Computed values

Crystal, Space group, System, Theory, Remark, Result
Cs₂RbMnCl₆, "I4/mmm, no. 139", -, r2SCAN+U+rVV10 shifted to the HSE06 gap, -, zero-frequency electronic refractive index 1.73; electronic dielectric constant 2.98; index of refraction at 589 nm 1.71; optical anisotropy Δn in the long-wavelength limit 0.116; birefringence (λ = 589 nm) 0.129; direct absorption onset at α = 1 μm⁻¹ 1.77 eV
HfGe₂O₆, "C2/c, no. 15", "native oxygen interstitial (Oᵢ), at the chemical potential limit most favorable to the defect", r2SCAN with HSE06 band edges, further charges may be stable, formation energy in the +2 charge state with the Fermi level at the valence band maximum -0.23 eV; formation energy in the +1 charge state with the Fermi level at the valence band maximum 1.25 eV; formation energy in the 0 charge state with the Fermi level at the valence band maximum 2.80 eV; formation energy in the -1 charge state with the Fermi level at the valence band maximum 6.04 eV; formation energy in the -2 charge state with the Fermi level at the valence band maximum 9.27 eV
crystalline Ti₃Mo on top of a-Al₂O₃, -, -, r2SCAN with HSE06 band edges, a learned potential made the glass; doubtful, Schottky barrier Φ_p 4.721 eV
Sr₂CmOsO₆, "P2₁/c, no. 14", -, r2SCAN meta-GGA, -, energy above the convex hull 0.0 meV/atom; atomization energy per atom 5.89 eV per atom; theoretical density 8.24 g cm⁻³; M_tot 4 μB per formula unit; SOC-corrected formation energy -2.637 eV per atom
GdFe₂Si₂, "I4/mmm, no. 139", -, "r2SCAN+DMFT at 600 K with a fixed double counting, paramagnetic, with an assumed rate for phonons", -, ρ_DMFT(600 K) 101 μΩ cm
TiTa4NbC6, P3m1, -, r2SCAN meta-GGA, -, "phonon-limited in-plane resistivity ρ_ab at room temperature 23.45 μΩ cm; ρ_c (phonon-limited, 300 K) 25.28 μΩ cm; λ_ep 0.825; electronic mean free path at room temperature 3.818 nm"
Y₅Pd₂Sb, "I4/mcm, no. 140", -, r2SCAN meta-GGA, -, average Y Bader charge 1.41 e; average Pd Bader charge -2.27 e; average Sb Bader charge -2.25 e
zinc sulfide, "F4̄3m, no. 216", "temperature: 300, mass of: Zn, mass: 24.3", "Boltzmann equation in PET-MAD, on a structure that the potential relaxed and DFT didn't, with Zn's mass set to 24.3", -, "orientationally averaged κ_ph at room temperature from the BTE with a machine-learned force field and an artificial mass for one element 45.99 W/mK; phonon thermal conductivity κ_ph in the best heat-conducting direction at room temperature with the mass of one atomic species altered (Boltzmann transport, machine learning interatomic potential) 45.99 W/mK; phonon thermal conductivity κ_ph in the lowest-κ direction at room temperature, from the Boltzmann equation with an ML potential and a modified mass for one element 45.99 W/mK; ratio of κ_ph along the most conductive direction to that along the least conductive at room temperature with one element assigned a different mass (Boltzmann transport, ML force field) 1.00; directionally averaged lattice thermal conductivity of the isotopically pure crystal at room temperature from the Boltzmann transport equation using a machine-learned interatomic potential, with a modified mass for one element 48.81 W/mK; mean relative phonon linewidth at room temperature (BTE, machine-learning potential, one element's mass changed) 0.70 %"
In₅Cl₉, "R3̄c, no. 167", -, r2SCAN+rVV10, -, theoretical density 3.96 g cm⁻³
TlCuThSe3, Cmcm, -, r2SCAN+rVV10, -, average electron effective mass 1.20 m₀
ScNi₄S₂(2 0 1), "P4₂/mnm, no. 136", spin polarisation off, r2SCAN meta-GGA, -, surface energy γ 1.18 J/m2
Rb₂GdYTe₄, "P3̄m1, no. 164", -, r2SCAN+rVV10, -, net magnetization 0.00 Bohr magnetons per atom
Sr₂NiCu₆Zn, "C2/m, no. 12", -, r2SCAN meta-GGA, -, mean Bader atomic volume of strontium 19.6 Å³; mean Bader atomic volume of nickel 18.6 Å³; mean Bader atomic volume of copper 17.5 Å³; mean Bader atomic volume of zinc 19.1 Å³
PbP₇, "P2₁/c, no. 14", -, r2SCAN with spin–orbit coupling, "The undoped crystal's own electrons and holes change the coefficient by 10 μV/K or more up to 10¹⁸ per cm³ at 900 K, and the second set's often at heavier doping and lower temperature too. Those values hang on the gap, and on giving electrons and holes the same relaxation time. r2SCAN usually makes a gap too narrow. HSE06 gives these bands a gap of 1.21 eV", Seebeck coefficient along the maximum-conductivity direction at zero doping and T = 600 K 715 uV/K; Seebeck coefficient along the maximum-conductivity direction at zero doping and T = 900 K 543 uV/K; intrinsic S at T = 600 K along the principal axis with the second-largest σ -187 uV/K; intrinsic S at T = 900 K along the principal axis with the second-largest σ -108 uV/K; intrinsic thermopower along the third most conductive direction at 600 K -327 uV/K; intrinsic thermopower along the third most conductive direction at 900 K -269 uV/K
MoPd₅Si₄, "P4/mmm, no. 123", -, MS-B86bl, -, DOS within ~0.2 eV of E_F 0.447 states/eV per atom
LaCuTeS, "P2₁/c, no. 14", magnesium incorporated on the lanthanum sublattice (Mg_{La}), r2SCAN with HSE06 band edges, -, ε(0/-1) − E_v 0.01 eV; E_c − ε(0/-1) 1.05 eV
TiNbS₄, "C2/m, no. 12", -, BEEF-vdW, -, DOS within ~0.4 eV of E_F 0.371 states/eV per atom
ScCo₂Al, "Fm3̄m, no. 225", -, r2SCAN meta-GGA, "With all its spins parallel, the crystal lies 1.2 meV per spin above this order in r2SCAN, which is far less than in the model. So its spins don't follow the model, and none of these values can be relied on", Néel temperature 79 K; magnetic transition temperature (MFA) 106 K; paramagnetic Curie temperature θ_p -291 K; magnon energy bandwidth 120 meV; maximum magnon velocity 63 km s⁻¹; slowest magnon speed 49 km s⁻¹
SrZrTeO₆, "P312, no. 149", -, r2SCAN meta-GGA, -, single-crystal elastic constant C11 219 GPa; single-crystal elastic constant C12 113 GPa; single-crystal elastic constant C13 52.1 GPa; single-crystal elastic constant C33 94.8 GPa; single-crystal elastic constant C44 38.8 GPa; single-crystal elastic constant C15 -13.3 GPa
Pt₄Ag, "R3̄m, no. 166", -, WC, -, DOS within ~0.2 eV of E_F 1.354 states/eV per atom
BaP₁₀, "Cmc2₁, no. 36", holes, HSE06 with spin–orbit coupling, -, thermoelectric power at 900 K and a carrier density of 1e+18 cm⁻³ 727 uV/K; thermoelectric power at 900 K and a carrier density of 1e+19 cm⁻³ 529 uV/K; thermoelectric power at 900 K and a carrier density of 1e+20 cm⁻³ 332 uV/K; thermoelectric power at 900 K and a carrier density of 1e+21 cm⁻³ 149 uV/K
Nb₃Ru₄Al, "Cmmm, no. 65", -, HSE06 hybrid DFT, -, theoretical E_gap 0.00 eV
NiV₅(PO₄)₆, "P1, no. 1", -, r2SCAN+U, -, Ni 3d orbital occupancy per atom 8.2; normalized first moment of the occupied Ni 3d projected density of states about the VBM -3.34 eV; V 3d orbital occupancy per atom 3.0; normalized first moment of the occupied V 3d projected density of states about the VBM -3.07 eV; P 3p orbital occupancy per atom 1.0; normalized first moment of the occupied P 3p projected density of states about the VBM -7.02 eV
Ba₂AgO₃, "Immm, no. 71", -, HSE06 hybrid DFT, -, largest unsigned sphere-projected magnetic moment among silver sites 0.28 Bohr magnetons; largest unsigned sphere-projected magnetic moment among oxygen sites 0.10 Bohr magnetons
Cs₉ScO₄, "I4/mcm, no. 140", -, r2SCAN+rVV10, -, logarithmic volume derivative of the magnetic moment -0.16; bulk modulus (K) 3.7 GPa
Sc₁₀In₃Sb₃, "P6̄2m, no. 189", -, r2SCAN meta-GGA, -, average Sc Bader charge 1.29 e; average In Bader charge -2.22 e; average Sb Bader charge -2.06 e
HfNiPt, P4/nmm, -, r2SCAN meta-GGA, -, Hf 5d contribution to N(E_F) in states per eV per Hf atom 0.43; Ni 3d contribution to N(E_F) in states per eV per Ni atom 0.25; Pt 5d contribution to N(E_F) in states per eV per Pt atom 0.11
HfTi₂SnC, "P4/mmm, no. 123", -, r2SCAN meta-GGA, -, single-crystal elastic constant C11 267 GPa; single-crystal elastic constant C12 108 GPa; single-crystal elastic constant C13 74.9 GPa; single-crystal elastic constant C33 305 GPa; single-crystal elastic constant C44 45.1 GPa; single-crystal elastic constant C66 99.0 GPa
Sr₃CaFe₄O₁₂, "Amm2, no. 38", -, r2SCAN+U, -, theoretical density 5.30 g cm⁻³
Ba₃AsP, "P2₁/c, no. 14", -, r2SCAN+rVV10, -, single-crystal elastic constant C46 1.9 GPa
Sc₂PdAl₆, "P3̄m1, no. 164", -, r2SCAN meta-GGA, -, electric field gradient (EFG) V_zz at scandium nuclei 2.51 ×10²¹ V/m²; asymmetry parameter η of the Sc EFG tensor 0.00; Sc quadrupolar coupling magnitude 13.3 MHz; frequency of the uppermost Sc NQR line 2.86 MHz; electric field gradient (EFG) V_zz at palladium nuclei 1.33 ×10²¹ V/m²; asymmetry parameter η of the Pd EFG tensor 0.00
SrAg₅, "F4̄3m, no. 216", under an applied pressure of 0.5 GPa, HSE06 hybrid DFT, doubtful, DOS within ~0.2 eV of E_F 0.399 states/eV per atom